DFT results

Formula; Symmetry; Method; Remark; Result
Zr2Fe8Si3Ge; Amm2, orthorhombic; HISS; doubtful; "unit-cell volume 399.2 Å³; number of atoms in the cell 28"
HgSnS; P3m1, trigonal; PBEsol; doubtful: it relaxed to a cell whose proportions differ from the given one's by over 8%; unit-cell volume (Z = 1) 74.72 Å³
Y4SeTe2; R-3m, rhombohedral; r2SCAN; -; "unit-cell volume (hexagonal axes) 611.0 Å³; number of atoms in the cell 21"
Cs6SbTe5O11F7; P1, triclinic; r²SCAN+rVV10; -; "unit-cell volume (Z = 2) 1285 Å³; volume per atom 21.42 Å³"
Co2PtPd; Pmmm, orthorhombic; EAM (force field); -; "unit-cell volume 51.87 Å³; number of formula units Z 1"
In2Al3N3P2; R3m, rhombohedral; r2SCAN; -; unit-cell volume (hexagonal axes, 30 atoms) 479.3 Å³
AlInPAs; I212121, orthorhombic; PET-OMAD-S+D3(BJ) (machine-learned potential); -; "unit-cell volume 373.0 Å³; number of atoms in the cell 16"
Zr3WN4; Pm-3m; PBEsol; -; unit-cell volume (8 atoms) 90.15 Å³
HfSnO4; P21212, orthorhombic; PBEsol; -; "unit-cell volume 143.6 Å³; number of formula units Z 2"
Cs2BaTiSe5; Pnma, orthorhombic; rev-vdW-DF2; -; "unit-cell volume (36 atoms) 1366 Å³; volume per atom 37.94 Å³"
CrRuSi2; P21; r2SCAN; -; unit-cell volume (Z = 2) 101.6 Å³
Pd3Sb; Pm-3m, cubic; revTPSS; -; "unit-cell volume 63.32 Å³; number of formula units Z 1"
Sc4S; Cmce, orthorhombic; PBEsol; -; "unit-cell volume 444.8 Å³; number of atoms in the cell 20"
2H-CuAlO2; P63/mmc; PBE; -; unit-cell volume (Z = 2) 82.20 Å³
Fe2Sn; P-3m1; PET-OMat-S (machine-learned potential); -; unit-cell volume (6 atoms) 86.59 Å³
HfNiCuSi2; I-4m2; AM05; -; unit-cell volume (10 atoms) 134.5 Å³
La8RuGe2; C2/m, monoclinic; r2SCAN; -; unit-cell volume (Z = 2) 690.6 Å³
In2Ga2NSb3; R-3m; PBEsol; -; "unit-cell volume (hexagonal axes) 510.6 Å³; number of formula units Z 3; volume per atom 21.28 Å³"
Pd2PtAu; P4/mmm, tetragonal; EAM (force field); -; "unit-cell volume 61.16 Å³; number of formula units Z 1"
Sc16Co24NiIr7; C2/m, monoclinic; r2SCAN; -; unit-cell volume (Z = 2) 1372 Å³
Ca3PbS4; Cmmm, orthorhombic; r²SCAN+rVV10; -; unit-cell volume (Z = 2) 381.1 Å³
Ta6OsRu; P4/mmm, tetragonal; r2SCAN; -; "unit-cell volume 135.2 Å³; number of atoms in the cell 8; volume per atom 16.91 Å³"
hexagonal diamond elemental silicon; P63/mmc, hexagonal; MACE-MPA-0 (machine-learned potential); -; "unit-cell volume 82.25 Å³; number of atoms in the cell 4"
InB2P2As; I-4m2, tetragonal; PET-OMat-S (machine-learned potential); -; "unit-cell volume 198.7 Å³; number of formula units Z 2"